Simulation summary

| crystal | symmetry | functional | largest coupling of a shear thickness vibration [%] | largest transverse coefficient e31,f of a clamped film [C/m²] | largest harvesting figure e31,f²/ε [GPa] |
|---|---|---|---|---|---|
| O24TiZr11 | P1 | r²SCAN | 3.7 | 2.30 | 19.0 |
| CaN2Si | I-42d | PBEsol | 21.2 | 2.89 | 49.7 |